compound & space group & functional & electron self-trapping energy [eV] & electron polaron level below the CBM [eV] & self-trapping energy EST of an electron polaron on a metal or metalloid atom [eV] \\
\hline
monoclinic Rb₅Ti₄O₆F₉ & No. 15 & DFT (r2SCAN) & 0.85 & 1.98 & 0.85 \\